| crystal | space group | system | theory | remark | result |
|---|---|---|---|---|---|
| tetragonal Cu5SbZn | P4/mmm, tetragonal | - | DFT-r2SCAN | - | E_form 0.05 eV per atom |
| rhombohedral ClFIPu | R3m, rhombohedral | - | r2SCAN+rVV10 shifted to the HSE06 gap | - | computed absorption threshold measured from the band-gap energy 0.06 eV; direct absorption edge (α = 10 μm⁻¹) 5.48 eV; α_direct at λ = 589 nm 0.00 per μm; limiting efficiency of a 0.5-micrometre-thick solar cell based on the direct absorption spectrum 6.4 % |
| a-Si-Al-O-N (cation ratio Si:Al = 59:41, N/(N+O) = 0.47) | - | - | r2SCAN+rVV10 | a learned potential made the glass | ρ 2.93 g/cm³ |
| trigonal Hg3S2Te | P3m1, trigonal | constrained to the Cd3S2Te lattice | r2SCAN-L | - | computed band-gap energy 0.00 eV |